1. NiWO4 (P2/c): r²SCAN+U (on a learned potential's structures, which DFT didn't relax again where its forces were small, with any size correction from that potential's own relaxations) (remark: here with no correction for the supercell's size) 3D percolation barrier for vacancy-mediated O migration 2.55 eV